DFT results

With r2SCAN, we obtain for monoclinic tungsten diphosphide a states at Fermi level with spin-orbit coupling of 0.24 per eV per atom and a cohesive energy with spin-orbit coupling of 5.15 eV/atom. With r2SCAN, we obtain for orthorhombic Y2Ti3Sn4 (Pnma) a states at Fermi level with spin-orbit coupling of 0.54 per eV per atom.